Computed values

With DFT-PBEsol, we obtain for PbSi7C8 in P-4m2 a unit cell volume of 178.2 Å³ and a number of atoms in the cell of 16.
Calculations on Na4ZnAs2 in R-3m with r2SCAN+rVV10 yield a unit cell volume (hexagonal axes) of 552.9 Å³, a number of atoms in the cell of 21 and a volume per atom of 26.33 Å³.
With r2SCAN+rVV10, we obtain for Sr4PaN4 in C2/m a unit-cell volume (18 atoms) of 367.6 Å³.
Calculations on ordered Cd0.5Zn0.5SnO2 in P4mm with SevenNet-0+D3(BJ) (machine-learned potential) yield a volume of the unit cell (16 atoms) of 250.0 Å³.
With r2SCAN+rVV10, we obtain for V5Ge3 in P63/mcm a cell volume of 226.6 Å³ and a number of atoms in the cell of 16.
With DFT-PBE, we obtain for TaMoB4 in P-6m2 a cell volume of 114.2 Å³, a number of formula units Z of 2 and a volume per atom of 9.516 Å³.
With DFT-PBEsol, we obtain for GeV4C4Sn in P3m1 a unit cell volume (10 atoms) of 132.3 Å³.
With DFT-PBE, we obtain for GeO2 in C2/c a unit-cell volume of 398.7 Å³ and a number of formula units Z of 8.
With DFT-PBEsol, we obtain for Rh5Pt in P4/mmm a cell volume (6 atoms) of 82.54 Å³.
With DFT-PBE, we obtain for rock-salt ScBi in Fm-3m a unit cell volume (Z = 4) of 219.5 Å³.
Calculations on CdTa2O6 in C2/m with DFT-PBEsol yield a cell volume of 240.0 Å³ and a number of formula units Z of 2.
With DFT-r2SCAN, we obtain for Ni2Pt2H in R-3m a unit cell volume (hexagonal axes, 15 atoms) of 164.4 Å³ and a volume per atom of 10.96 Å³.
With SCAN+rVV10, we obtain for FrAu3S2 in P-3m1 a volume of the unit cell (6 atoms) of 172.1 Å³.
With DFT-r2SCAN, we obtain for Sr5B4TeO14 in P4/mnc a unit cell volume of 605.3 Å³, a number of atoms in the cell of 48 and a volume per atom of 12.61 Å³.
Calculations on Hf2Si2TeS in P4mm with r2SCAN+rVV10 yield a conventional cell volume of 114.8 Å³ and a number of formula units Z of 1.
Calculations on CsTlO2 in C2/m with DFT-PBEsol yield a volume of the unit cell (Z = 2) of 144.0 Å³.
Calculations on Pd5Cu5B2 in F-43m with DFT-r2SCAN yield a unit-cell volume (96 atoms) of 1164 Å³.
With DFT-PBEsol, we obtain for AgSi2 in I4/mcm a cell volume (12 atoms) of 198.5 Å³.
With DFT-r2SCAN, we obtain for Cs2AgCd in Cmcm a unit-cell volume of 873.0 Å³, a number of formula units Z of 4 and a volume per atom of 54.56 Å³.
With DFT-r2SCAN, we obtain for Sc2MgHf in R3m a unit cell volume (hexagonal axes) of 285.5 Å³ and a number of formula units Z of 3.
Calculations on RuBC in P-6m2 with DFT-PBE (remark: not the ground state) yield a conventional cell volume of 27.05 Å³, a number of formula units Z of 1 and a volume per atom of 9.015 Å³.
Calculations on BiSbAsPO10 in P1 with DFT-PBE yield a unit cell volume (Z = 1) of 198.7 Å³.
With DFT-r2SCAN, we obtain for Ac3Rh2Au2 in Cmmm a unit cell volume of 365.3 Å³ and a number of atoms in the cell of 14.
Calculations on Gd6SiS7 in R3 with DFT-r2SCAN yield a unit cell volume (hexagonal axes) of 906.4 Å³ and a number of formula units Z of 3.
With PET-OMat-S (machine-learned potential), we obtain for IrSn4 in Ccce a unit cell volume of 474.6 Å³ and a number of formula units Z of 4.
Calculations on Pb2HfSnO6 in P4/mmm with DFT-PBEsol yield a unit cell volume of 137.0 Å³ and a number of formula units Z of 1.
With DFT-r2SCAN, we obtain for ordered BeGe0.5Si0.5N2 in I-42m a conventional cell volume of 139.5 Å³ and a number of atoms in the cell of 16.
With HISS, we obtain for TiPtAl in P63/mmc a unit cell volume of 90.44 Å³, a number of atoms in the cell of 6 and a volume per atom of 15.07 Å³.
With DFT-PBE, we obtain for ScNi3B in Pm-3m a volume of the unit cell of 60.05 Å³ and a number of formula units Z of 1.
With SevenNet-0 (machine-learned potential), we obtain for V2O5 in P-1 (remark: doubtful: it relaxed to a cell whose proportions differ from the given one's by over 8%) a unit cell volume of 203.2 Å³ and a number of formula units Z of 2.
Calculations on CrRh3Ga2 in Cmmm with DFT-r2SCAN yield a unit cell volume (24 atoms) of 327.4 Å³.
Calculations on Ag4(SeO4)I2 in Pna21 with DFT-r2SCAN yield a volume of the conventional unit cell of 880.4 Å³ and a number of atoms in the cell of 44.